With r2SCAN meta-GGA, we obtain for HfRh6Al5 (Cmmm) an interband ε2 (3 eV) of 13 and an interband ε2 (5 eV) of 8.2.

Calculations on rock-salt NbN (100) on a tetragonal K2MgH4 (001) substrate with r2SCAN+rVV10 yield a shortest distance across of 2.01 Å and an interface dipole of 2.31 eV.

Calculations on KAg2NpBr8 (P-1) with r2SCAN+rVV10 yield a hole mass (at 2° from b) of 0.40 m_e, a hole mass (at 2° from [111]) of 2.7 m_e and a hole mass (at 22° from [1−1−1]) of 46 m_e.

With r2SCAN+U, we obtain for RbAcCuO3 (C2/m) a quadrupole coupling size (Cu) of 17.2 MHz, a highest NQR line (Cu) of 8.62 MHz, a field gradient Vzz (Ac) of 20.4 ×10²¹ V/m² and a field gradient's asymmetry (Ac) of 0.04.

With r2SCAN meta-GGA, we obtain for PdGeSb (P21/c) an elastic constant (C46) of 1.4 GPa.

Calculations on CaAl6 (P4/nbm) with r2SCAN meta-GGA yield a wavelength (dip in reflectance) of 710 nm and a reflectance (dip in reflectance) of 62 %.

Calculations on C8H16N2O6 (P21/c) with r2SCAN+rVV10 yield a mean electron effective mass of 30.00 electron masses.

With r2SCAN+rVV10, we obtain for InGaTeO6 (P42nm) a density of 6.69 g/cm³, an energy above competing phases of 37 meV/atom and a cohesive energy of 4.47 eV/atom.

Calculations on Ga4AlN5 (Imm2) with r2SCAN meta-GGA yield a volume of 11 Å³ per atom.

With r2SCAN meta-GGA, we obtain for BaB2S4 (Cc) (remark: signs depend on the cell's orientation) a second-harmonic coefficient (d12) of -8.20 pm/V, a second-harmonic coefficient (d13) of 5.66 pm/V, a second-harmonic coefficient (d31) of -5.24 pm/V, a second-harmonic coefficient (d33) of 4.58 pm/V, a second-harmonic coefficient (d11) of 3.65 pm/V and a second-harmonic coefficient (d32) of -0.23 pm/V.

Calculations on YTa2N4 (Pnma) with r2SCAN meta-GGA yield a density of 10.26 g/cm³, an energy above competing phases of 75 meV/atom, a cohesive energy of 7.09 eV/atom and a states at Fermi level of 0.28 per eV per atom.

Calculations on W vacancy in Tb3WO6(BO3) (P63) with DD-RSH-CAM (remark: further charges may be stable; 4f levels left out) yield a transition level above valence band (-2/-6) of 3.99 eV and a transition level below conduction band (-2/-6) of 2.20 eV.